formula  space group  theory  volume [Å³/atom]
TbRuSi (terbium ruthenium silicide)  P4/nmm  DFT-r2SCAN  19